Computed values

| Crystal | Symmetry | Method | Permittivity at 633 nm (ε1) | Permittivity at 633 nm (ε2) |
|---|---|---|---|---|
| Sc$_{5}$IrCu$_{4}$ | P4/mmm, #123 | DFT-r2SCAN | -3.0 | 8.2 |